According to a dielectric-dependent hybrid + spin-orbit coupling, the Ba0.5Pb0.5ZrO3–Ba0.5Sr0.5Hf0.75Sn0.25O3 heterointerface, coherently strained to (001)-oriented Ba0.5Sr0.5Hf0.75Sn0.25O3 has a valence band offset E_v(Ba0.5Pb0.5ZrO3) − E_v(Ba0.5Sr0.5Hf0.75Sn0.25O3) of 1.004 eV, a calculated bandgap of Ba0.5Pb0.5ZrO3 of 4.258 eV and a calculated bandgap of Ba0.5Sr0.5Hf0.75Sn0.25O3 of 6.441 eV. According to r2SCAN meta-GGA, LuZr3N4 [Pm-3m] has a net magnetic moment μ of 0.00 Bohr magnetons per atom. According to r²SCAN+rVV10, Rh2GeS5 [P-1] has a ΔE_f of -0.47 eV per atom. At the r2SCAN meta-GGA level, the (100) surface of NdOsSi3 [I4mm] shows a vacuum work function of 4.22 eV. At the PBEsol + spin-orbit coupling level, PtBaP [P213] shows a Drude plasma energy of 1.6 eV, a ⟨v_F²⟩^(1/2) of 0.24 ×10⁶ m/s, a density of states at the Fermi level for both spins of 0.36 per eV per atom, a λ_ep of 0.36, a transport electron-phonon coupling constant of 0.36 and a phonon energy at 50% of the integrated transport EPC strength λ_tr of 13 meV. At the r²SCAN+rVV10 level, BaRbBr3 [Pnma] shows a volume per atom of 37.2 Å³ per atom. According to r2SCAN meta-GGA, Sc4MgRh2Pd [R-3m] has an interband imaginary permittivity ε″ at 0.5 eV of 64, an interband imaginary permittivity ε″ at 0.75 eV of 70, an interband imaginary permittivity ε″ at 1 eV of 32, an interband imaginary permittivity ε″ at 1.25 eV of 16, an interband imaginary permittivity ε″ at 1.5 eV of 12 and an interband imaginary permittivity ε″ at 2 eV of 11. At the r2SCAN meta-GGA level, ZnCuSb2 [P-3m1] shows a magnitude of C_Q(Zn) of 5.40 MHz, a highest nuclear quadrupole resonance frequency of zinc of 1.62 MHz, a zz component of the Sb electric-field-gradient tensor in its principal axis system of 4.53 ×10²¹ V/m², an antimony electric field gradient (EFG) asymmetry parameter of 0.00, a magnitude of C_Q(Sb) of 59.5 MHz and a highest nuclear quadrupole resonance frequency of antimony of 17.8 MHz. According to r²SCAN+U, WInO4 [Cmmm] has a C11 of 459 GPa, a C12 of 52.9 GPa, a C13 of 160 GPa, a C22 of 339 GPa, a C23 of 157 GPa and a C33 of 440 GPa. According to HSE06 hybrid DFT, SnZrRu2 [Fm-3m] has a high-frequency dielectric constant ε_∞ of 24.1, a refractive index (RI) of 4.90, a Δn of 0.000, a reflectance in the transparent region below the gap of 0.437 and an optical polarizability of 14.1 Å³ per formula unit. According to r2SCAN meta-GGA, Cu3Ni(211) [Pm-3m] (non-spin-polarized) has a surface energy per unit area of 2.02 J m-2. According to r2SCAN meta-GGA, Rh6CrSc [P4/mmm] has a ΔE_f of -0.38 eV per atom. At the r²SCAN+rVV10 level, C22H38F6MnN8O4P [P-1] shows a distance between the nearest manganese and oxygen atoms of 1.91 Å. At the r²SCAN+SOC level, SnIn6Ba2 [P-3m1] shows an electronic DOS in a window of about ±0.2 eV centered on the Fermi energy of 0.468 states/eV per atom. At the r2SCAN meta-GGA level, V3KSb5 [P6/mmm] shows a Weiss temperature of -681 K. According to HSE06 + spin-orbit coupling, YAgMgTe3 [P21/m] has a S_undoped(600 K) of -305 uV/K and a S_undoped(900 K) of -274 uV/K. At the r²SCAN+U level, CoFeF4 [P21/c] (at 300 K) shows a lattice thermal conductivity along the a axis of 8.6 W/(m·K), a κ_L,b of 7.5 W/(m·K) and a lattice thermal conductivity along the c axis of 8.7 W/(m·K). At the EAM (force field) level, Pd7Au3 [C2/m] shows a volume per atom of 15.4 Å³ per atom. According to r2SCAN meta-GGA, In2Mn3Cr3 [P-4m2] has a net magnetic moment μ of 1.01 Bohr magnetons per atom. According to r2SCAN meta-GGA, Ag4Y4Se3STe4 [Pm] has a directional harmonic mean hole mass ⟨1/m_h*⟩⁻¹ of 0.841 m₀ and a mixing enthalpy with respect to R-3m YAgSeTe and R-3m YAgSTe of 3.370 meV per atom. According to r2SCAN meta-GGA, ScPtPdIn [F-43m] (-3.6% biaxial strain in the (111) plane) has a lowest zone-center optical phonon frequency (negative if imaginary) of 73.09 cm-1. According to HSE06 hybrid DFT, FeKF4 [Cmcm] has a high-frequency dielectric constant ε_∞ of 2.19, a refractive index (RI) of 1.48, a Δn of 0.019, a reflectance in the transparent region below the gap of 0.037 and an optical polarizability of 6.20 Å³ per formula unit. According to HSE06 hybrid DFT, MnP-type MoAs [Pnma] ((001) biaxial strain, ε = +1%) has a calculated bandgap of 0.00 eV. At the DFT (PBEsol) level, GaAgGeSe4 [I-4] (lattice fixed to that of AgGaSiSe4) shows a lowest zone-center optical phonon frequency (negative if imaginary) of 51.16 cm-1. According to r2SCAN meta-GGA, K3MnS3 [P21/c] has an average spin moment m_s per Mn site including the moments it induces of 3.84 μ_B. According to r2SCAN meta-GGA, Fe substituting for Cu (FeCu) in ZnCu2RuY4 [R-3m] (on 1 of 8 sublattice sites) has an electronic DOS in a window of about ±0.4 eV centered on the Fermi energy of 0.613 states/eV per atom. According to r²SCAN+rVV10, a film of NaCl(100) [Fm-3m] on Si(100) [Fd-3m], coincidence cell 2 has a closest atomic contact across the interface of 2.28 Å and an interface dipole Δ of -1.33 eV. At the r²SCAN+rVV10 level, a film of TaC(100) [Fm-3m] on Rb2O(111) [Fm-3m], coincidence cell 3 shows a closest atomic contact across the interface of 3.29 Å and an interface dipole Δ of 2.04 eV. At the r²SCAN + spin-orbit coupling level, electrons in Zr3Ni4Sb2As2 [I-42m] (remark: The undoped crystal's own electrons and holes change the coefficient by 10 μV/K or more up to 10¹⁸ per cm³ at 600 K and up to 10¹⁹ at 900 K, and the second set's often at heavier doping and lower temperature too. Those values hang on the gap, and on giving electrons and holes the same relaxation time. r2SCAN usually makes a gap too narrow. HSE06 gives these bands a gap of 0.75 eV) shows a maximum power factor divided by relaxation time at 300 K of 14 ×10¹⁰ W/(m K² s), a maximum power factor divided by relaxation time at 600 K of 41 ×10¹⁰ W/(m K² s) and a maximum power factor divided by relaxation time at 900 K of 71 ×10¹⁰ W/(m K² s). At the optB88-vdW level, Au2SrBa3O [Cmme] (remark: doubtful: it includes the strain energy of another functional's geometry) shows a ΔE_f of -1.34 eV per atom. According to r²SCAN+rVV10, a film of TaS2(0001) [P63/mmc] on ZnSb(001) [Pbca] (remark: this method failed a lab check: work of separation) has a work of separation W_sep of 0.49 J m-2. At the r2SCAN meta-GGA level, alpha2-AlTi3 (temperature: 300 K) shows a 50% thermal conductivity accumulation frequency of 123 cm-1 and a 90% thermal conductivity accumulation frequency of 231 cm-1.